Q: What does r2SCAN give for orthorhombic PdPtZn$_{6}$ in No. 69?
A: The energy above hull is 78 meV/atom, the cohesive energy is 2.66 eV/atom, the states at Fermi level is 0.28 per eV per atom, the unenhanced Sommerfeld coefficient is 5.28 mJ/(mol K²), the density is 10.21 g/cm³ and the formation energy with spin-orbit coupling is -0.322 eV/atom.

Q: What does r2SCAN give for tetragonal HfZrPt in No. 123?
A: The energy above hull is 50 meV/atom, the cohesive energy is 6.70 eV/atom, the states at Fermi level is 0.46 per eV per atom, the unenhanced Sommerfeld coefficient is 3.24 mJ/(mol K²), the density is 13.14 g/cm³ and the formation energy with spin-orbit coupling is -0.780 eV/atom.

Q: What does r2SCAN give for tetragonal Hf$_{2}$ON$_{2}$ in No. 139?
A: The vibrational entropy (50 K) is 9.0 J/(mol K), the vibrational entropy (100 K) is 30.0 J/(mol K), the vibrational entropy (200 K) is 71.5 J/(mol K), the vibrational entropy (298 K) is 105.5 J/(mol K), the vibrational entropy (600 K) is 179.0 J/(mol K) and the vibrational entropy (1000 K) is 239.0 J/(mol K).

Task: estimate the r2SCAN result for AgIn3As2Se2 in P-4m2.
Answer: lowest optical phonon at the zone centre (negative if imaginary) 30.01 cm⁻¹, mean linear thermal expansion coefficient at 300 K 5.138 10⁻⁶/K, mean Grüneisen parameter at 300 K 0.587, heat capacity at constant pressure at 300 K 191.84 J/(mol K) and entropy at 298.15 K 330.88 J/(mol K)

Task: estimate the PET-MAD, harmonic, at constant volume, on a structure that the potential relaxed and DFT didn't result for orthorhombic LaYTiO$_{5}$ in No. 62.
Answer: harmonic heat capacity at 298 K by a learned potential 159.2 J/(mol K)

Q: What does r2SCAN, harmonic give for tetragonal Ho$_{4}$As$_{3}$S in No. 139?
A: The ratio of the lowest phonon gap's upper edge to its lower (1 if there is no gap) by r2SCAN is 1.13, the zero-point energy by r2SCAN is 27.6 meV per atom and the vibrational entropy at 298 K by r2SCAN is 289.6 J/(mol K).

Q: What does r2SCAN+rVV10 give for amorphous Te$_{0.5}$Ge$_{0.45}$Se$_{0.05}$ (remark: a learned potential made the glass)?
A: The vibrational entropy at 300 K is 5.48 k_B per atom and the zero-point energy is 20.8 meV/atom.

Q: What does r2SCAN give for Ag$_{5}$Zn$_{8}$ with 6/16 of the Zn sublattice occupied by Sn (remark: it fails the test of stability)?
A: The volume change on forming from the elements is 1.16 %, the heat of formation is 0.0626 eV/atom and the energy above competing phases is 0.087 eV/atom.

Q: What does PBEsol+DMFT give for triclinic Sr$_{2}$Ni$_{2}$SbAsN in No. 1?
A: The electronic heat capacity coefficient γ is 11.193 mJ/(mol K²).

Q: What does PBEsol+DMFT give for monoclinic Co$_{2}$Ag$_{2}$Rh$_{3}$ in No. 8?
A: The electronic heat capacity coefficient γ is 86.73 mJ/(mol K²).

Q: What does PBEsol+DMFT give for cubic Nb$_{6}$IrAu in No. 200?
A: The electronic heat capacity coefficient γ is 21.488 mJ/(mol K²).

Q: What does r2SCAN, quasi-harmonic to first order, at constant pressure, with the electrons' part, if any give for NaLiN2 in Pnma?
A: The heat capacity at constant pressure at 300 K by r2SCAN is 82.4 J/(mol K).